First-principles data

SrFe₂O₄ (P2₁/m) by r2SCAN+U -> valence-band separation E_v1 − E_v2 within the VBM spin channel 0.04 eV
MnSn4Te5 (I4) by r2SCAN+rVV10 -> valence-band separation E_v1 − E_v2 within the VBM spin channel 0.24 eV